Computed values

r2SCAN+rVV10 gives orthorhombic Cs$_{2}$TiS$_{3}$ (Cmcm) a unit cell volume (Z = 4) of 735.4 Å³.

r²SCAN predicts that orthorhombic Ca$_{2}$PdO$_{3}$ (Immm) has a unit cell volume (Z = 2) of 157.4 Å³ and a volume per atom of 13.12 Å³.

TM predicts that orthorhombic Pb$_{2}$ZnSSe$_{2}$ (Imm2) has a unit cell volume (Z = 2) of 291.2 Å³.

PBEsol predicts that trigonal Sc$_{3}$C$_{2}$Cl (P$\bar{3}$m1) has a unit cell volume of 87.64 Å³ and a number of atoms in the cell of 6.

PBEsol predicts that trigonal ordered Ge$_{0.375}$Si$_{0.625}$ (P3m1) has a unit cell volume (8 atoms) of 167.6 Å³.

r²SCAN gives triclinic ordered Sr$_{1.75}$Ca$_{0.25}$Ni (P1) a unit cell volume of 435.7 Å³ and a number of atoms in the cell of 12.

r²SCAN predicts that CuZr3S6 (Cm) has a unit cell volume of 830.8 Å³, a number of formula units Z of 4 and a volume per atom of 20.77 Å³.

SevenNet-0 (machine-learned potential) gives cubic ScZn$_{3}$ (Fm$\bar{3}$m) a unit cell volume of 260.9 Å³ and a number of atoms in the cell of 16.

r2SCAN+rVV10 predicts that Al2TiS4 (P31m) has a unit cell volume (Z = 3) of 416.0 Å³.

r²SCAN predicts that tetragonal CuAg (I4$_{1}$/amd) has a unit cell volume (8 atoms) of 115.5 Å³.

SOGGA predicts that orthorhombic Y$_{3}$AgAu$_{2}$Cu$_{3}$In$_{3}$ (Imm2) has a unit cell volume (Z = 2) of 451.9 Å³ and a volume per atom of 18.83 Å³.

HSE06 predicts that monoclinic Rb$_{3}$LuSc$_{2}$Po$_{6}$ (C2/m) has a unit cell volume (24 atoms) of 902.4 Å³.

MACE-MPA-0 (machine-learned potential) predicts that tetragonal Nb$_{5}$VIn$_{2}$ (I4/mmm) has a unit cell volume (Z = 2) of 297.5 Å³ and a volume per atom of 18.59 Å³.

r2SCANh predicts that alpha-Pt$_{2}$Si has a unit cell volume of 91.68 Å³, a number of atoms in the cell of 6 and a volume per atom of 15.28 Å³.

MACE-MPA-0 (machine-learned potential) gives orthorhombic Fe$_{3}$Co (Immm) a unit cell volume (Z = 2) of 94.19 Å³.

r2SCAN+U predicts that LaAlNpO6 (P-31c) has a unit cell volume (18 atoms) of 249.7 Å³.

r²SCAN gives orthorhombic Sc$_{3}$NiC$_{4}$ (Immm) a unit cell volume of 177.9 Å³ and a number of formula units Z of 2.

PBEsol predicts that orthorhombic ordered Sn$_{0.25}$Si$_{0.25}$Ge$_{0.5}$ (Pmn2$_{1}$) has a unit cell volume (8 atoms) of 196.7 Å³ and a volume per atom of 24.59 Å³.

PBEsol gives cubic CrNi (Pm$\bar{3}$m) a unit cell volume (Z = 1) of 23.15 Å³.

r²SCAN gives EuSr₂As₄ (Fdd2) a unit cell volume of 1566 Å³, a number of formula units Z of 8 and a volume per atom of 27.96 Å³.

PW91 predicts that alpha-cristobalite-like CO$_{2}$ has a unit cell volume (Z = 4) of 93.20 Å³.

PBEsol gives tetragonal ZrMn$_{2}$As$_{2}$ (I4/mmm) a unit cell volume of 151.3 Å³ and a number of atoms in the cell of 10.

r²SCAN gives cubic K$_{3}$AlC$_{6}$ (Pm$\bar{3}$m) a unit cell volume (10 atoms) of 181.7 Å³ and a volume per atom of 18.17 Å³.

LDA predicts that TlSe-type TlInSe$_{2}$ has a unit cell volume (Z = 4) of 424.2 Å³ and a volume per atom of 26.51 Å³.